First-principles data

Within HSE03+SOC, TaNb3As2P2 [Cm] is found to have a conventional cell volume of 263.3 Å³, a number of atoms in the cell of 16 and a volume per atom of 16.46 Å³.
Within r²SCAN, CaAg2In [P63/mmc] is found to have a conventional cell volume of 181.5 Å³ and a number of atoms in the cell of 8.
CsB3S5 [P1] was studied in HSE, where its conventional cell volume (Z = 1) equals 217.4 Å³ and its volume per atom equals 24.15 Å³.
Within r2SCAN+rVV10, NdSbTe [P4/nmm] is found to have a conventional cell volume of 178.2 Å³ and a number of atoms in the cell of 6.
YAgSb2 [P4/nmm] was studied in optB86b-vdW, where its conventional cell volume equals 192.8 Å³, its number of atoms in the cell equals 8 and its volume per atom equals 24.10 Å³.
Within vdW-DF-cx, Co3Al2Si3O12 garnet is found to have a conventional cell volume (160 atoms) of 1501 Å³.
Within SevenNet-l3i5 (machine-learned potential), Li5NbO5 [C2/m] is found to have a conventional cell volume of 222.8 Å³ and a number of atoms in the cell of 22.
AlBiSe [P21/m] was studied in r2SCAN+D3(BJ), where its conventional cell volume equals 179.2 Å³ and its number of atoms in the cell equals 6.
Within LDA, MgSiP2 [Pna21] is found to have a conventional cell volume of 328.0 Å³, a number of formula units Z of 4 and a volume per atom of 20.50 Å³.
BiSb2Te4 [R-3m] was studied in BEEF-vdW, where its conventional cell volume (hexagonal axes, Z = 3) equals 739.1 Å³.
TiRuGe [Pnma] was studied in r²SCAN, where its conventional cell volume equals 181.8 Å³ and its number of formula units Z equals 4.
Within r2SCAN+rVV10, AgCd4Al(BF4)4F10 [P-1] is found to have a conventional cell volume (36 atoms) of 446.4 Å³.
Ti2NbMoO8 [Pm] was studied in GGA-PBE, where its conventional cell volume equals 134.7 Å³ and its number of formula units Z equals 1.
Rh3Zn2Ge [P-3m1] was studied in r²SCAN, where its conventional cell volume (6 atoms) equals 80.28 Å³ and its volume per atom equals 13.38 Å³.
In2GaAlSe6 [R3] was studied in GGA-PBE, where its conventional cell volume (hexagonal axes) equals 724.2 Å³ and its number of formula units Z equals 3.
cadmium thiogallate (CdGa2S4) was studied in r2SCAN+rVV10, where its conventional cell volume equals 313.2 Å³ and its number of formula units Z equals 2.
YAg2 [P6/mmm] was studied in GGA-PBEsol, where its conventional cell volume (3 atoms) equals 62.91 Å³ and its volume per atom equals 20.97 Å³.
Within r²SCAN, Ag2Au6Sb [C2/m] is found to have a conventional cell volume of 337.0 Å³ and a number of atoms in the cell of 18.
LiSrZnF6 [P312] was studied in vdW-DF-cx, where its conventional cell volume (Z = 1) equals 122.0 Å³.
Within GFN1-xTB (tight binding), wurtzite AlAs is found to have a conventional cell volume of 86.74 Å³, a number of formula units Z of 2 and a volume per atom of 21.69 Å³.
Within r²SCAN, Li7Pb2 [Cmmm] is found to have a conventional cell volume (36 atoms) of 665.8 Å³.
Zr2TiN3 [P-3m1] was studied in GGA-PBEsol, where its conventional cell volume (6 atoms) equals 65.86 Å³.
La2Y2Rh3 [C2/m] was studied in r²SCAN, where its conventional cell volume (14 atoms) equals 345.8 Å³.
Hf5ZrN6 [P-6m2] was studied in PET-MAD-S 1.6 (machine-learned potential), where its conventional cell volume (Z = 1) equals 139.2 Å³ and its volume per atom equals 11.60 Å³.